{"formula": "ZnTc3W3Hf3", "sg": "P4mm", "xc": "r2SCAN meta-GGA", "bulk modulus [GPa]": 206}